DFT results

r²SCAN, with faces that a learned potential relaxed and DFT didn't run on Nd2Pd2Pb (space group P4/mbm), face: (0 0 1) finished: formation energy of a 5 nm particle, from slabs that a learned potential relaxed and DFT didn't = -0.632 eV per atom